Calculated properties

BaCaIrAgN in Imma, under biaxial strain of +1% in the (001) plane, other dimensions fixed by GGA-PBEsol (remark: without LO-TO splitting) → highest zone-center phonon frequency 829 cm⁻¹
monticellite (CaMgSiO₄) in Pnma, (010) surface, a half layer of Mg termination above O, from the bulk band edges by HSE → surface electron affinity 0.0 eV
Ir(001)/MgAl₂O₄(001) by r2SCAN+rVV10 → spacing 2.33 Å
C₈H₂₀N₂O₂Sn in Aea2 by r2SCAN+rVV10 → field gradient Vzz (N) -8.64 ×10²¹ V/m², field gradient's asymmetry (N) 0.03, quadrupole coupling size (N) 4.27 MHz, highest NQR line (N) 3.23 MHz, field gradient Vzz (Sn) -27.9 ×10²¹ V/m², field gradient's asymmetry (Sn) 0.51
SrYNi2P2 in P63/mmc by r²SCAN → states at the Fermi level per eV per atom of its element (Sr 4d) 0.13, states at the Fermi level per eV per atom of its element (Y 4d) 0.30, states at the Fermi level per eV per atom of its element (Ni 3d) 0.37, states at the Fermi level per eV per atom of its element (P 3p) 0.21
Cd5B3O9Cl in Cm, neutral Cd vacancy (next to 2 Cl and 4 O), 36-atom cell by WC → calculated widest gap near the Fermi level 2.096 eV, calculated gap between filled and empty levels 0.000 eV
Nb₂MoO₈ in P1, point defect Hᵢ, growth conditions giving the lowest defect formation energy by r2SCAN with HSE06 band edges (remark: further charges may be stable) → formation energy with Fermi level at valence band top (charge +1) -2.10 eV
tetragonal CuInS₂(110) on top of cubic ZnSe(110) by HSE (remark: this method missed its lab check) → conduction offset (film less substrate) -0.73 eV
Hf3CoAl3Si2 in P-62m by r²SCAN → states at the Fermi level 0.43 per eV per atom
Ca2Pt3In in R-3m by r²SCAN → mean Bader basin volume (Ca) 13.4 Å³, mean Bader basin volume (Pt) 24.7 Å³, mean Bader basin volume (In) 18.5 Å³
Nb₃SBr₇ in P3m1, point defect Se_Br, 3d (0.83, 0.17, 0.73), growth limit minimizing the defect's ΔHf by r2SCAN+rVV10 with HSE06 band edges → formation energy with Fermi level at valence band top (charge +1) 0.39 eV, formation energy with Fermi level at valence band top (charge 0) 0.50 eV, formation energy with Fermi level at valence band top (charge -1) 1.47 eV
BeZnSe₂ in Pmc2₁ by r²SCAN → lowest optical phonon at the zone centre (negative if imaginary) 63.96 cm⁻¹, mean lattice thermal conductivity at 300 K 18.43 W/(m K), mean lattice thermal conductivity at 300 K with a single isotope of each element 19.97 W/(m K)